Calculated properties

Formula & Theory & Valence band offset (NaLuS$_{2}$ relative to GaAs) [eV] & Conduction band offset (NaLuS$_{2}$ relative to GaAs) [eV] \\
\hline
cubic GaAs(111)B covered by rhombohedral NaLuS$_{2}$(0001), lattice match 3 & r2SCAN+rVV10 with HSE06 band edges & -1.68 & 0.262 \\